Calculated properties

DFT-HSE06 gives TlYS2 (space group R3m) a mean atomic volume of 26.4 Å3/atom.

PET-OMAD-S (machine-learned potential) predicts that Al2SbAs (space group P-3m1) (2 + 2 superlattice) has a GH of 27.84 GPa, a Hill Young's modulus EH of 73.89 GPa, a Poisson's ratio from the Hill-averaged bulk and shear moduli of 0.327, a longitudinal wave velocity of the polycrystalline aggregate of 4.612 km/s, a S-wave velocity of the polycrystalline material of 2.339 km/s and a θD from elastic constants of 285.5 K.